Computed values

With r²SCAN, we obtain for Hf7As4 [C2/m, No. 12] a hafnium 5d density of states at the Fermi energy per eV per hafnium atom of 0.61, an arsenic 4s density of states at the Fermi energy per eV per arsenic atom of 0.008 and an arsenic 4p density of states at the Fermi energy per eV per arsenic atom of 0.065. With r2SCAN+U shifted to the HSE06 gap, we obtain for ZnFe2F6 [P42/mnm, No. 136] a static refractive index n(0) of 1.54, a high-frequency dielectric constant of 2.37, a refractive index at a wavelength of 589 nm of 1.55, a birefringence Δn at long wavelengths of 0.013, an optical anisotropy Δn (589 nm) of 0.013 and an Abbe number Vd of 63. Calculations on PdHg4 [Im-3m, No. 229] with r²SCAN yield a Pd 4d orbital occupancy per atom of 9.5, a normalized first moment of the occupied Pd 4d projected density of states about EF of -3.06 eV, a Hg 5d orbital occupancy per atom of 10 and a normalized first moment of the occupied Hg 5d projected density of states about EF of -7.36 eV. With r2SCAN+SOC, we obtain for electron transport in Cd2TeSe [P-4m2, No. 115] a peak relaxation-time-normalized power factor at 300 K of 1.1 ×10¹⁰ W/(m K² s), a peak relaxation-time-normalized power factor at 600 K of 3.2 ×10¹⁰ W/(m K² s) and a peak relaxation-time-normalized power factor at 900 K of 5.8 ×10¹⁰ W/(m K² s). Calculations on Ru on B's site in h-BN [P63/mmc] with HSE (remark: further charges may be stable) yield a (+/0) charge transition level above the VBM of 1.84 eV, a (+/0) charge transition level below the CBM of 3.68 eV, a (0/-) charge transition level above the VBM of 3.21 eV, a (0/-) charge transition level below the CBM of 2.31 eV and a (-/2-) charge transition level above the VBM of 5.30 eV. With GGA-PBEsol, we obtain for Au5InP [P4/mmm, No. 123] a lowest ω_opt(Γ) (< 0 if imaginary) of 41.37 cm^-1, a 300 K lattice-scattering resistivity in the basal plane of 28.54 μΩ cm, a 300 K lattice-scattering resistivity along c of 39.88 μΩ cm, a total EPC strength λ of 0.972 and an electronic mean free path at T = 300 K of 4.236 nm. Calculations on MgPdIn4 [I4/mcm, No. 140] with r²SCAN yield an unscreened plasma energy of the conduction electrons of 5.44 eV, a lowest of the three principal unscreened plasma energies of 4.54 eV, a lowest plasmon frequency of 11.80 eV, a Q_LSP (−ε′/ε″) at 633 nm of 0.52, a solar absorptivity of the opaque material of 26 % and a fraction of daylight transmitted by a 10-nm-thick film of 15 %. With r²SCAN, we obtain for BaPdCm2O5 [P4/mbm, No. 127] a ΔHf of -2.79 eV/atom. Calculations on W3MoRh2 [Fmm2, No. 42] with PET-MAD-S 1.6 (machine-learned potential) (remark: without LO-TO splitting) yield a maximum zone-center phonon frequency (no LO-TO splitting) of 349 cm^-1. With r²SCAN, we obtain for Sr3DyRhO6 [R-3c, No. 167] (at 600 K) a median mean free path of heat-carrying phonons of 13 nm, a median group velocity of heat-carrying phonons of 2.9 km/s and a median relaxation time τ of the heat carriers of 3.7 ps. Calculations on SrB2SiO6 [R-3, No. 148] with GGA-PBEsol yield a shear modulus (VRH average) of 67.37 GPa, an aggregate Young's modulus Y (VRH) of 173.8 GPa, a C11 of 346.7 GPa, a C12 of 85.02 GPa and a C13 of 85.73 GPa. With GGA-PBEsol, we obtain for the (01-18) surface plane of Po2Te3 [R-3m, No. 166] an electron work function of 4.53 eV. With r2SCAN shifted to the HSE06 gap, we obtain for HoTmO2(OH)2 [Pm, No. 6] (remark: 4f levels left out) a photon energy hν at the 1 per micron onset of direct absorption of 6.25 eV, a theoretical optical absorption onset relative to Eg of 0.52 eV, a photon energy hν at the 10 per micron onset of direct absorption of 6.70 eV, a direct optical absorption coefficient α at λ = 589 nm of 0.00 per μm and a η_max of an ideal 0.5 μm thick solar cell (direct transitions only) of 0.0 %. With r²SCAN, we obtain for WNi6Ir [Fmmm, No. 69] a L* of 85, a colour parameter a* of -1, a b* value of 2 and a chroma (C*ab) of 2. With r²SCAN, we obtain for NiRh2Pt6 [C2/m, No. 12] a Fermi-level density of states of 1.15 per eV per atom. Calculations on a vacant K site in K3Al2As3 [P21/m, No. 11] (site 2e at 0.36 0.25 0.93) with r2SCAN+rVV10 with HSE06 band edges (remark: further charges may be stable) yield a (0/-) charge transition level above the VBM of 0.19 eV and a (0/-) charge transition level below the CBM of 1.90 eV.